Simulation summary

compound	space group	method	result
tetragonal Lu2Sc4WN8	No. 115	r²SCAN	conventional cell volume (Z = 1) 189.3 Å³
trigonal ZrTi2Se6	No. 164	HSE06+D3(BJ)	volume of the conventional unit cell (9 atoms) 192.5 Å³